Q: What does RPA@r2SCAN give for Pb3GeO [Pm-3m]?
A: The heat of formation is -0.16 eV per atom.

Q: What does r²SCAN give for YPS [Pnma]?
A: The heat of formation is -1.80 eV per atom.

Task: estimate the r²SCAN result for W35C37 [P-6m2, hexagonal].
Answer: heat of formation -0.12 eV per atom

Q: What does r2SCAN+U give for LiCo2TeO6 [P1, triclinic]?
A: The heat of formation is -1.38 eV per atom.